First-principles data

r2SCAN meta-GGA gives Co2GeHf [Fm-3m] a bulk modulus B0 of 190 GPa.
r2SCAN meta-GGA gives C4Nb5Ta [C2/m] a Fermi-level density of states g(EF) in the presence of SOC of 0.29 per eV per atom and a spin-orbit-corrected cohesive energy E_coh of 7.59 eV atom⁻¹.
r2SCAN meta-GGA predicts that scheelite thorium orthogermanate has a formation enthalpy of -3.01 eV atom⁻¹.
HSE06 hybrid DFT predicts that AsIn2Na2Sb7 [P21/m] has a theoretical Eg (direct) of 0.84 eV.
r2SCAN+rVV10 with HSE06 band edges predicts that cubic CdTe (100) deposited on trigonal Te (10-10) (remark: this method missed its lab check) has a valence band offset of the film with respect to the substrate of -0.12 eV and a conduction band offset of the film with respect to the substrate of 0.76 eV. In experiments on the interface of Te with CdTe, the valence band offset is 0.26 eV (in size, photoemission).
r2SCAN meta-GGA gives ScGaSn [Cmcm] a Fermi-level density of states g(EF) in the presence of SOC of 0.50 per eV per atom.
HSE06 hybrid DFT predicts that CdPRb [P4/nmm] (at the lattice parameters of RbZnP) has a theoretical minimum direct band gap of 1.362 eV.
r2SCAN meta-GGA predicts that GdFe2B2 [I4/mmm] has a Vzz at the Gd nucleus of -17.0 ×10²¹ V/m², a quadrupole asymmetry parameter for gadolinium of 0.00, an absolute value of the nuclear quadrupole coupling constant of gadolinium of 523 MHz, a highest Gd NQR frequency of 261 MHz, a Vzz at the Fe nucleus of 0.34 ×10²¹ V/m² and a quadrupole asymmetry parameter for iron of 0.00.
HSE06 hybrid DFT gives Ag3S4Sb [Pmn21] a theoretical Eg (direct) of 1.19 eV.
r2SCAN meta-GGA gives Ba2Ge4SnZn3 [P-4m2] a plasma frequency ωp of 4.97 eV, a √⟨v_F²⟩ of 10.4 ×10⁵ m/s, a ρλ of 22.6 ×10⁻¹⁶ Ω m², a minimum plasma frequency of 0.76 eV, a largest principal value of ωp of 6.06 eV and a ρ × λ (best axis) of 15.3 ×10⁻¹⁶ Ω m².
r2SCAN+DMFT at 600 K, paramagnetic predicts that Cu2O15V6 [P-1] has a DMFT bandgap Eg in the PM phase of 0.0 eV.
r2SCAN+rVV10 gives Rb2Te2 [P-62m] a volume per atom of 46.6 Å^3/atom.